Calculated properties

formula & symmetry & functional & remark & result \\
\hline
KLi$_{2}$VSe$_{4}$ & I-42m & WC & - & volume of the conventional unit cell 400.2 Å³; number of formula units Z 2 \\
Cu3S2 & R32 & vdW-DF3-opt2 & - & conventional cell volume (hexagonal axes, Z = 3) 223.3 Å³ \\
monoclinic RbSnVSe4 & P21 & r2SCAN+rVV10 & - & conventional cell volume 424.1 Å³; number of formula units Z 2 \\
BaCaCrF$_{7}$ & P2$_{1}$/c & r2SCAN+U & - & unit cell volume 566.4 Å³; number of atoms in the cell 40; volume per atom 14.16 Å³ \\
Na$_{2}$WO$_{4}$ & Fd-3m & rVV10 & - & volume of the conventional unit cell (56 atoms) 764.4 Å³ \\
Bi$_{2}$FeGaO$_{6}$ & R3 & r2SCAN+U & - & unit cell volume (hexagonal axes) 371.1 Å³; number of atoms in the cell 30 \\
SnI$_{4}$ & P-43m & r2SCAN+D3(BJ) & - & volume of the unit cell (5 atoms) 233.1 Å³; volume per atom 46.63 Å³ \\
Pb$_{7}$BeSn$_{8}$Te$_{16}$ & Cm & HSEsol & - & unit cell volume (64 atoms) 2063 Å³; volume per atom 32.24 Å³ \\
SrPbHf2O6 & I-42m & SevenNet-l3i5 (machine-learned potential) & - & unit cell volume (20 atoms) 281.0 Å³ \\
SrMg$_{4}$ & I4/m & GGA-PBEsol & - & cell volume V 273.9 Å³; number of atoms in the cell 10 \\
FeCo$_{4}$Zn$_{2}$Sn & P4/mmm & DFT-LDA & - & unit-cell volume 92.48 Å³; number of formula units Z 1; volume per atom 11.56 Å³ \\
Ta6Nb2C5As4 & P2/m & r2SCAN meta-GGA & - & unit cell volume 471.6 Å³; number of formula units Z 2; volume per atom 13.87 Å³ \\
IrNiGeSi & Pmn2$_{1}$ & GGA-PBEsol & - & unit cell volume 109.9 Å³; number of atoms in the cell 8 \\
Hg$_{5}$Se$_{3}$Te$_{2}$ & Imm2 & r2SCAN meta-GGA & - & unit cell volume 636.3 Å³; number of formula units Z 2 \\
rocksalt VO & Fm-3m & LAK & - & volume of the unit cell 81.60 Å³; number of formula units Z 4; volume per atom 10.20 Å³ \\
Y2BiAs & P63/mmc & r2SCAN+rVV10 & - & unit cell volume 223.0 Å³; number of atoms in the cell 8 \\
Pb$_{3}$Bi(PO$_{4}$)$_{3}$ & Cc & r2SCAN0 & - & cell volume (76 atoms) 1119 Å³ \\
ordered GaAs$_{0.5}$Sb$_{0.5}$ & P3m1 & DFT-LDA & - & unit cell volume 200.0 Å³; number of atoms in the cell 8 \\
SnTe$_{2}$ & Fd-3m & PET-OMat-S (machine-learned potential) & - & unit cell volume (48 atoms) 1592 Å³ \\
Ti$_{4}$Sb$_{3}$Te & P6$_{3}$/mmc & r2SCAN meta-GGA & - & unit cell volume (16 atoms) 355.8 Å³ \\
VPt$_{3}$ & P6$_{3}$/mmc & GGA-PBE & - & unit cell volume 119.9 Å³; number of formula units Z 2 \\
ordered NbAs$_{0.5}$P$_{0.5}$ & Imm2 & PET-OMat-S (machine-learned potential) & - & unit cell volume (8 atoms) 136.1 Å³ \\
Mn$_{2}$Ge & P6$_{3}$/mmc & HSE06 hybrid DFT & doubtful & cell volume 99.40 Å³; number of formula units Z 2; volume per atom 16.57 Å³ \\
PtCo$_{2}$CuAl$_{4}$ & R-3m & PET-OMat-S (machine-learned potential) & - & unit cell volume (hexagonal axes, Z = 3) 307.2 Å³ \\
HfPt2SSe5 & Cm & PET-OMAD-S+D3(BJ) (machine-learned potential) & doubtful: it relaxed to a cell whose proportions differ from the given one's by over 8% & conventional cell volume (18 atoms) 354.7 Å³; volume per atom 19.70 Å³ \\
ordered Hg$_{0.2}$Zn$_{0.8}$Te & Imm2 & PET-OMAD-S (machine-learned potential) & - & volume of the conventional unit cell (20 atoms) 584.1 Å³; volume per atom 29.21 Å³ \\
Ca$_{3}$Au & Pnma & r2SCAN meta-GGA & - & unit cell volume (Z = 4) 527.0 Å³ \\
SrCoAl$_{2}$ & Cmcm & MACE-MPA-0 (machine-learned potential) & - & unit cell volume 331.6 Å³; number of atoms in the cell 16 \\
IrPd$_{2}$NiGe$_{4}$ & Pm & MACE-MPA-0 (machine-learned potential) & - & unit-cell volume 125.3 Å³; number of formula units Z 1 \\
TiSiO$_{4}$ & Cmmm & DFT-LDA & - & volume of the conventional unit cell 106.7 Å³; number of atoms in the cell 12 \\
Sr2NbMoO6 & P21/c & r2SCAN+rVV10 & - & cell volume V 257.2 Å³; number of atoms in the cell 20 \\
NaCl-type ZnS & - & r2SCAN meta-GGA & - & unit cell volume (Z = 4) 129.8 Å³; volume per atom 16.23 Å³ \\